DFT results

* tetragonal Au1 Ba1 Pd1 Y1 Zr1 [I4/mmm]: r2SCAN magnetic moment 0.00 μ_B/atom
* tetragonal Ba5 In1 Zn2 [I4/mcm]: r2SCAN magnetic moment 0.03 μ_B/atom
* cubic Cr1 Rh2 Sn1 [Fm-3m]: HLE17 magnetic moment 1.09 μ_B/atom
* CaFe3Si2 [P6/mmm]: r2SCAN magnetic moment 0.00 μ_B/atom
* La2ScTiO6 [P21/c], (010) surface, 8.5 Å film: HSE06 magnetic moment 0.10 μ_B/atom
* tetragonal Bi5 La8 Se1 [I-4]: r²SCAN+rVV10 magnetic moment 0.16 μ_B/atom
* triclinic Ba4 Ge2 Li1 N5 O1 [P-1]: r2SCAN magnetic moment 0.00 μ_B/atom
* orthorhombic Ag2 Pt1 [Immm]: r²SCAN+rVV10 magnetic moment 0.00 μ_B/atom